DFT results

formula & space group & functional & unit cell volume [Å³] & number of atoms in the cell \\
\hline
LaMnSbO6 & P312 & PET-OMat-S (machine-learned potential) & 122.3 & 9 \\